## dicalcium stannide (Pnma, no. 62), substitutional La impurity at the Ca site, Wyckoff position 4c at (0.02, 0.25, 0.18), growth conditions giving the defect its lowest formation energy
r²SCAN with HSE06 band edges results
remark: further charges may be stable
ΔEf(q = +1) with the Fermi energy at the VBM: -0.06 eV

## BaGe2As2 (P42mc), C on As's site, in the growth that favours it most
r²SCAN+rVV10 with HSE06 band edges results
ΔEf(q = 0) with the Fermi energy at the VBM: 3.02 eV
ΔEf(q = -1) with the Fermi energy at the VBM: 3.03 eV

## FeAs2 (Pnnm), Fe vacancy, in the growth that favours it most
r²SCAN with HSE06 band edges results
ΔEf(q = +1) with the Fermi energy at the VBM: 1.50 eV
ΔEf(q = 0) with the Fermi energy at the VBM: 1.90 eV

## Cs3AsS4 (Pnma), F on S's site, site 4c at 0.21 0.25 0.75, in the growth that favours it most
r²SCAN+rVV10 with HSE06 band edges results
remark: further charges may be stable
ΔEf(q = +1) with the Fermi energy at the VBM: -0.98 eV
ΔEf(q = 0) with the Fermi energy at the VBM: 0.85 eV
ΔEf(q = -1) with the Fermi energy at the VBM: 2.57 eV

## GaInO3 (R-3, no. 148), interstitial H, under the most favorable growth conditions for the defect
r²SCAN with HSE06 band edges results
ΔEf(q = +1) with the Fermi energy at the VBM: -1.96 eV
ΔEf(q = 0) with the Fermi energy at the VBM: 1.44 eV

## Sb8Se3S9 (P-1, no. 2), substitutional F impurity at the S site, Wyckoff position 2i (0.06, 0.06, 0.38), at the chemical potential limit that most favours the defect
r²SCAN+rVV10 with HSE06 band edges results
remark: further charges may be stable
ΔEf(q = +1) with the Fermi energy at the VBM: -0.53 eV
ΔEf(q = 0) with the Fermi energy at the VBM: 0.77 eV
ΔEf(q = -1) with the Fermi energy at the VBM: 1.90 eV

## SrTeSe2 (Pm, no. 6), vacant Te site, 1b position, fractional coordinates 0.33, 0.5, 0.87, optimal growth conditions for forming the defect
r²SCAN+rVV10 with HSE06 band edges results
remark: further charges may be stable
ΔEf(q = -2) with the Fermi energy at the VBM: 1.84 eV

## Tl2SiS3 (P-1), N on S's site, site 2i at 0.48 0.75 1.0, in the growth that favours it most
r²SCAN+rVV10 with HSE06 band edges results
remark: further charges may be stable
ΔEf(q = 0) with the Fermi energy at the VBM: 2.36 eV
ΔEf(q = -1) with the Fermi energy at the VBM: 2.83 eV

## CaSnO3 (R-3), F on O's site, in the growth that favours it most
r²SCAN with HSE06 band edges results
remark: further charges may be stable
ΔEf(q = +1) with the Fermi energy at the VBM: -2.37 eV
ΔEf(q = -1) with the Fermi energy at the VBM: 6.56 eV

## CdAl4Sb4S (R3m), Cd vacancy, in the growth that favours it most
r²SCAN+rVV10 with HSE06 band edges results
remark: further charges may be stable
ΔEf(q = -1) with the Fermi energy at the VBM: 2.68 eV
ΔEf(q = -2) with the Fermi energy at the VBM: 2.80 eV

## Mg2SeO3F2 (Pnma, no. 62), native F interstitial, under the most favorable growth conditions for the defect
r²SCAN with HSE06 band edges results
ΔEf(q = 0) with the Fermi energy at the VBM: 1.97 eV
ΔEf(q = -1) with the Fermi energy at the VBM: 4.47 eV

## PdLi2O2 (Immm, no. 71), substitutional F impurity at the O site, under the most favorable growth conditions for the defect
r²SCAN with HSE06 band edges results
ΔEf(q = +1) with the Fermi energy at the VBM: 0.61 eV
ΔEf(q = 0) with the Fermi energy at the VBM: 2.28 eV
ΔEf(q = -1) with the Fermi energy at the VBM: 4.55 eV

## Al2Ba3F12 (Pnnm, no. 58), interstitial H, under the most favorable growth conditions for the defect
r²SCAN with HSE06 band edges results
ΔEf(q = +1) with the Fermi energy at the VBM: -3.62 eV
ΔEf(q = -1) with the Fermi energy at the VBM: 8.67 eV

## HgCu2SiTe2Se2 (C2, no. 5), vacant Se site, under the most favorable growth conditions for the defect
r²SCAN+rVV10 with HSE06 band edges results
ΔEf(q = 0) with the Fermi energy at the VBM: 1.23 eV
ΔEf(q = -1) with the Fermi energy at the VBM: 2.03 eV
ΔEf(q = -2) with the Fermi energy at the VBM: 3.03 eV

## GaInCuAgTe4 (I-4, no. 82), vacant Ga site, under the most favorable growth conditions for the defect
r²SCAN+rVV10 with HSE06 band edges results
remark: further charges may be stable
ΔEf(q = 0) with the Fermi energy at the VBM: 1.66 eV
ΔEf(q = -1) with the Fermi energy at the VBM: 2.12 eV
ΔEf(q = -2) with the Fermi energy at the VBM: 2.41 eV
ΔEf(q = -3) with the Fermi energy at the VBM: 3.08 eV

## 2H-tungsten disulphide, substitutional Ta impurity at the W site, under the most favorable growth conditions for the defect
r²SCAN+rVV10 with HSE06 band edges results
ΔEf(q = 0) with the Fermi energy at the VBM: 0.12 eV
ΔEf(q = -1) with the Fermi energy at the VBM: 0.22 eV

## SrSbS2F (P-1, no. 2), F-on-S antisite defect, Wyckoff position 2i (0.22, 0.96, 0.19), at the chemical potential limit that most favours the defect
r²SCAN+rVV10 with HSE06 band edges results
ΔEf(q = +1) with the Fermi energy at the VBM: -0.48 eV
ΔEf(q = -1) with the Fermi energy at the VBM: 3.21 eV

## C3A (I4/mmm, no. 139), substitutional Ho impurity at the Ca site, 2a site (0, 0, 0), most favorable growth conditions for the defect
r²SCAN with HSE06 band edges results
ΔEf(q = +1) with the Fermi energy at the VBM: -3.10 eV

## Ba3BO3P (P6_3/mmc, no. 194), vacant P site, under the most favorable growth conditions for the defect
r²SCAN with HSE06 band edges results
remark: further charges may be stable
ΔEf(q = +2) with the Fermi energy at the VBM: -1.60 eV
ΔEf(q = +1) with the Fermi energy at the VBM: -0.71 eV

## gamma-germanium(IV) nitride, substitutional P impurity at the N site, chemical potentials set by the host's decomposition products
r²SCAN with HSE06 band edges results
remark: further charges may be stable
ΔEf(q = +2) with the Fermi energy at the VBM: 2.98 eV
ΔEf(q = +1) with the Fermi energy at the VBM: 3.81 eV
ΔEf(q = 0) with the Fermi energy at the VBM: 5.00 eV
ΔEf(q = -1) with the Fermi energy at the VBM: 8.50 eV

## Mo3Bi10O24 (C2, no. 5), substitutional Cl impurity at the O site, Wyckoff position 4c at (0.18, 0.14, 0.84), growth conditions giving the defect its lowest formation energy
r²SCAN with HSE06 band edges results
remark: further charges may be stable
ΔEf(q = +1) with the Fermi energy at the VBM: -0.61 eV
ΔEf(q = 0) with the Fermi energy at the VBM: 1.92 eV

## NaPrO2 (I41/amd), Mg on Pr's site, in the growth that favours it most
r²SCAN with HSE06 band edges results
remark: further charges may be stable
ΔEf(q = +2) with the Fermi energy at the VBM: 1.08 eV
ΔEf(q = +1) with the Fermi energy at the VBM: 1.60 eV
ΔEf(q = 0) with the Fermi energy at the VBM: 1.94 eV
ΔEf(q = -1) with the Fermi energy at the VBM: 3.13 eV

## AlInCu2S4 (I-4, no. 82), substitutional Co impurity at the Cu site, 2a site (0, 0, 0), most favorable growth conditions for the defect
r²SCAN with HSE06 band edges results
remark: further charges may be stable
ΔEf(q = +1) with the Fermi energy at the VBM: -0.83 eV
ΔEf(q = 0) with the Fermi energy at the VBM: 0.43 eV
ΔEf(q = -1) with the Fermi energy at the VBM: 2.90 eV

## tritin tetraoxide (P4_2/mbc, no. 135), interstitial H, under the most favorable growth conditions for the defect
r²SCAN with HSE06 band edges results
ΔEf(q = +1) with the Fermi energy at the VBM: 0.18 eV
ΔEf(q = 0) with the Fermi energy at the VBM: 2.16 eV
ΔEf(q = -1) with the Fermi energy at the VBM: 3.47 eV

## hafnon (hafnium orthosilicate), interstitial N, under the most favorable growth conditions for the defect
r²SCAN with HSE06 band edges results
ΔEf(q = -2) with the Fermi energy at the VBM: 15.04 eV
ΔEf(q = -3) with the Fermi energy at the VBM: 19.01 eV

## orthorhombic barium metaniobate (C222_1, no. 20), vacant O site, Wyckoff position 8c at (-0.0, 0.16, 0.61), growth conditions giving the defect its lowest formation energy
r²SCAN with HSE06 band edges results
remark: further charges may be stable; The perfect crystal gains by a distortion that a defect or a carrier set off in another calculation, so it is probably unstable at 0 K, and these numbers are for the undistorted form
ΔEf(q = +2) with the Fermi energy at the VBM: -6.89 eV
ΔEf(q = +1) with the Fermi energy at the VBM: -2.93 eV

## ZrHf3S8 (R-3m, no. 166), vacant S site, Wyckoff position 18h (0.17, 0.83, 0.09), at the chemical potential limit most favourable to the defect
r²SCAN+rVV10 with HSE06 band edges results
remark: further charges may be stable
ΔEf(q = +2) with the Fermi energy at the VBM: -0.52 eV
ΔEf(q = +1) with the Fermi energy at the VBM: 1.09 eV
ΔEf(q = 0) with the Fermi energy at the VBM: 2.77 eV

## AlSiP (P3m1, no. 156), interstitial H, under the most favorable growth conditions for the defect
r²SCAN with HSE06 band edges results
ΔEf(q = +1) with the Fermi energy at the VBM: 0.46 eV
ΔEf(q = -1) with the Fermi energy at the VBM: 2.85 eV

## Sr5Ge2N6 (C2/c, no. 15), Ge-on-N antisite defect, Wyckoff site 8f, x = 0.22, y = 0.07, z = 0.44, chemical potentials fixed by the decomposition phases
r²SCAN with HSE06 band edges results
remark: further charges may be stable
ΔEf(q = 0) with the Fermi energy at the VBM: 2.55 eV
ΔEf(q = -1) with the Fermi energy at the VBM: 4.20 eV

## ZnAgAsO4 (I-4, no. 82), As-on-Zn antisite defect, chemical potentials set by the host's decomposition products
r²SCAN with HSE06 band edges results
remark: further charges may be stable
ΔEf(q = +1) with the Fermi energy at the VBM: 0.39 eV

## Zn3CdSe4 (Amm2, no. 38), Se-on-Zn antisite defect, 4e site at (0.5, 0.25, 0.25), most favorable growth conditions for the defect
r²SCAN+rVV10 with HSE06 band edges results
remark: further charges may be stable
ΔEf(q = +2) with the Fermi energy at the VBM: 0.98 eV
ΔEf(q = +1) with the Fermi energy at the VBM: 1.08 eV
ΔEf(q = 0) with the Fermi energy at the VBM: 1.49 eV
ΔEf(q = -1) with the Fermi energy at the VBM: 3.11 eV
ΔEf(q = -2) with the Fermi energy at the VBM: 4.63 eV

## magnesium orthotellurate (R-3, no. 148), substitutional Li impurity at the Mg site, under the most favorable growth conditions for the defect
r²SCAN with HSE06 band edges results
ΔEf(q = 0) with the Fermi energy at the VBM: 1.56 eV
ΔEf(q = -1) with the Fermi energy at the VBM: 3.29 eV